[r²SCAN+SOC] FeAu (space group R-3m, #166) (remark: another spin order may be lower): net moment per formula unit = 3.06 μB
[DFT-r2SCAN] CsNi12Be8CdAs4 (space group Pmmm, #47): net moment per formula unit = 0.00 μB
[DFT-r2SCAN] Sr2CoO3F (space group P-1, #2): net moment per formula unit = 0.00 μB
[HSE12s] MnWF6 (space group R-3): net moment per formula unit = 3.00 μB